First-principles data

When NiGaBO4 (Cmcm) is calculated with r2SCAN+U, the electrons per atom (filled shells, Ni 3d) is 8.2, the band centre from the valence band top (filled shells, Ni 3d) is -2.68 eV, the electrons per atom (filled shells, Ga 4s) is 0.5, the band centre from the valence band top (filled shells, Ga 4s) is -6.47 eV, the electrons per atom (filled shells, Ga 4p) is 0.7 and the band centre from the valence band top (filled shells, Ga 4p) is -4.59 eV.

We ran r2SCAN on Ca3Ag5 (P-62m) and found that its reflectance (450 nm) is 67 %, its reflectance (550 nm) is 68 %, its reflectance (633 nm) is 77 % and its reflectance (650 nm) is 77 %.

We ran r2SCAN on ordered Hf0.75Ti0.25 (Pmm2) and found that its nearest neighbours (Hf–Ti) is 3.05 Å and its nearest neighbours (Hf–Hf) is 3.07 Å.

When the (100) surface of Ag7In3 (C2/m) (7.3 Å film) is calculated with PET-OMat-S (machine-learned potential), the surface energy is 0.64 J/m².

We ran HSE06 on Ce4MoO10 (R-3m) and found that its sizes of the largest moments within atomic spheres (Mo) is 1.21 μB.

We ran r2SCAN+U on NaCr3O8 (C2/m) and found that its calculated least direct gap is 2.00 eV.

When CaLaAuSi3 (Fmmm) is calculated with r2SCAN, the nearest neighbours (Si–Si) is 2.34 Å, the nearest neighbours (Au–Si) is 2.42 Å, the nearest neighbours (Ca–Si) is 3.22 Å and the nearest neighbours (La–Si) is 3.27 Å.

We ran r2SCAN on WFeRhPt (I-4m2) and found that its interband ε2 (0.5 eV) is 19, its interband ε2 (0.75 eV) is 29, its interband ε2 (1 eV) is 34, its interband ε2 (1.25 eV) is 32, its interband ε2 (1.5 eV) is 33 and its interband ε2 (2 eV) is 33.

We ran HSE06 on V_Si in BaSrMgSi2O7 (P2_1) (site at 0.44 0.47 0.6, multiplicity 2, Wyckoff letter a) and found that its transition level above valence band (+2/+1) is 1.03 eV, its transition level below conduction band (+2/+1) is 5.27 eV, its transition level above valence band (+1/0) is 2.00 eV, its transition level below conduction band (+1/0) is 4.30 eV, its transition level above valence band (0/-1) is 2.94 eV and its transition level below conduction band (0/-1) is 3.36 eV.

We ran r2SCAN on YbY2RhPd2Pb3 (Amm2) and found that its plasma frequency is 2.26 eV, its rms Fermi velocity is 2.15 ×10⁵ m/s, its resistivity times mean free path is 26.9 ×10⁻¹⁶ Ω m², its lowest plasma frequency is 1.57 eV, its highest plasma frequency is 3.19 eV and its resistivity times mean free path along best axis is 14.9 ×10⁻¹⁶ Ω m².

When He_i in MgHf4Nb6Sn4C8 (P2/m) is calculated with r2SCAN, the binding energy of one added He atom is -0.59 eV and the volume that one added He atom takes up is 5.1 Å³.

We ran HSE06 on Ca4PS2Br (P2/m) and found that its calculated band gap is 1.52 eV.

We ran HSE06+SOC on free carriers (electrons) in SbOF3 (P-1) and found that its Seebeck coefficient at 600 K (doping 1e+18 per cm³) is -537 μV/K, its Seebeck coefficient at 600 K (doping 1e+19 per cm³) is -340 μV/K, its Seebeck coefficient at 600 K (doping 1e+20 per cm³) is -158 μV/K and its Seebeck coefficient at 600 K (doping 1e+21 per cm³) is -44 μV/K.

When ordered PtS0.5Se1.25Te0.25 (P3m1) (+1.5% (0001) biaxial strain, out-of-plane dimension fixed) is calculated with rVV10, the density of states within about 0.4 eV of the Fermi level is 0.316 states/eV per atom, the energy relative to the unstrained cell is 6.140 meV/atom and the mean in-plane stress, positive in tension is 2.941 GPa.

When ordered Hf0.6Ti0.4SSe (Cm) is calculated with r2SCAN+D3(BJ), the shortest distance from Se to its first shell of neighbours is 2.505 Å and the longest distance from Se to its first shell of neighbours is 2.701 Å.

We ran r2SCAN+SOC on free carriers (electrons) in Zn2MoO4(TeO3) (P2_1) and found that its highest power factor over relaxation time (300 K) is 5.6 ×10¹⁰ W/(m K² s), its highest power factor over relaxation time (600 K) is 10 ×10¹⁰ W/(m K² s) and its highest power factor over relaxation time (900 K) is 12 ×10¹⁰ W/(m K² s).

We ran r2SCAN on VPd15Sn4 (P4/mmm) and found that its nearest neighbours (Pd–Pd) is 2.73 Å, its nearest neighbours (V–Pd) is 2.73 Å and its nearest neighbours (Pd–Sn) is 2.81 Å.

When NiPS (Pmn2_1) is calculated with r2SCAN, the permittivity at 633 nm (ε1) is 7.5 and the permittivity at 633 nm (ε2) is 9.8.

We ran r2SCAN on Si2P2S (Imm2) and found that its calculated band gap is 1.82 eV.

We ran r2SCAN with HSE06 band edges on V_Te in Mg2Te2O7 (Cm) (site at 0.72 0 0.37, multiplicity 2, Wyckoff letter a) and found that its unpaired electrons (charge +1) is 1, its unpaired electrons (charge -1) is 1 and its unpaired electrons (charge -2) is 0.00.

When RbTaTeO6 (Imma) is calculated with r2SCAN, the volume is 15.1 Å³ per atom.

When TiCu6Al6 (Immm) is calculated with r2SCAN, the formation energy is -0.31 eV per atom.

When ordered CrTeBr0.5Cl0.5 (Pmm2) (calculated at 600 K) is calculated with r2SCAN+rVV10, the median speed (heat carriers along the best direction) is 1.8 km/s and the median lifetime (heat carriers along the best direction) is 8.0 ps.

We ran r2SCAN0 on L12 CrPt3 and found that its spin moment of Cr is 3.37 μB and its spin moment of Pt is 0.40 μB. As measured, CrPt3 (Pm-3m) has an ordered moment of 2.22 μB (for Cr, 300 K, ordered alloy) and an ordered moment of 0.27 μB (Cu3Au (L1_2) type, for Pt, 298 K, antiparallel to Cr moment, neutron diffraction).

When CoAl6Ge2 (P-62m) is calculated with LDA (remark: doubtful: it includes the strain energy of another functional's geometry), the formation energy is -0.21 eV per atom.

We ran r2SCAN+U on NiMnO2F2 (P2/c) and found that its shear modulus is 77 GPa and its Young's modulus is 197 GPa.

We ran r2SCAN on Ca4Cu3Ga (Pmm2) and found that its calculated band gap is 0.00 eV.

We ran r2SCAN with HSE06 band edges on Dy on Zr's site in ZrO2 (Pca21) (in the growth that favours it most) and found that its formation energy with Fermi level at valence band top (charge +1) is 1.21 eV, its formation energy with Fermi level at valence band top (charge 0) is 1.89 eV and its formation energy with Fermi level at valence band top (charge -1) is 2.62 eV.

We ran r2SCAN+rVV10 on Ba4InSb4 (P4_2/nmc) (remark: metallic, and in good metals electrons carry most of the heat) and found that its bulk over shear modulus is 2.40, its longitudinal sound speed is 3.14 km/s, its transverse sound speed is 1.62 km/s, its mean sound speed is 1.82 km/s, its Debye temperature is 157 K and its minimum lattice thermal conductivity is 0.30 W/(m K).

When Na6Mn2V4O15 (P2/c) is calculated with r2SCAN+U, the field gradient Vzz (Mn) is 2.67 ×10²¹ V/m², the field gradient's asymmetry (Mn) is 0.56, the quadrupole coupling size (Mn) is 21.3 MHz and the highest NQR line (Mn) is 6.06 MHz.

When La3Co3Sn (P6_3/m) is calculated with r2SCAN, the states at Fermi level with spin-orbit coupling is 0.73 per eV per atom.

When β-Al0.5Ga1.5O3/β-Al1.25In0.25Ga0.5O3 on β-Ga2O3(010) is calculated with a dielectric-dependent hybrid+SOC, the electron barrier from the first layer into the second is 0.278 eV, the calculated first layer's gap is 5.440 eV and the calculated second layer's gap is 5.919 eV.